Simulation summary

Task: estimate the r²SCAN result for Ba2TiS4 [#62].
Answer: volume of the unit cell (Z = 4) 782.6 Å³

Task: estimate the HSE06 result for Rb2BaSiSe4 [#121].
Answer: volume of the unit cell (Z = 2) 590.8 Å³

Task: estimate the PBEsol result for AlBP2 [P-4m2].
Answer: volume of the unit cell 62.71 Å³ and number of atoms in the cell 4

Task: estimate the PBEsol result for WMoC [#156].
Answer: volume of the unit cell 36.86 Å³, number of formula units Z 1 and volume per atom 12.29 Å³

Q: What does LDA give for Ba3TaS6 [C2/m]?
A: The volume of the unit cell is 535.1 Å³ and the number of atoms in the cell is 20.

Q: What does PBEsol give for WTi3N4 [#156]?
A: The volume of the unit cell is 94.25 Å³, the number of formula units Z is 1 and the volume per atom is 11.78 Å³.

Q: What does r²SCAN give for BiIrO4 [#15]?
A: The volume of the unit cell (24 atoms) is 295.7 Å³.

Q: What does SCAN+rVV10 give for CdInSbTe [#160]?
A: The volume of the unit cell (hexagonal axes, 12 atoms) is 412.6 Å³.